Computed values

| compound | symmetry | method | result |
|---|---|---|---|
| CoTeBr | Pmmn, no. 59 | HSE06 | magnetic moment per formula unit 0.37 μB |
| Ti2TaPd | P4/mmm, no. 123 | r²SCAN | net moment 0.00 μB/formula unit |
| ZnIn2GeN4 | I-42m, no. 121 | HSE06+D3 | magnetic moment 0.00 μB per formula unit |
| Li2Ag7Al3 | I4/mmm | r²SCAN | total spin moment per formula unit 0.00 μB |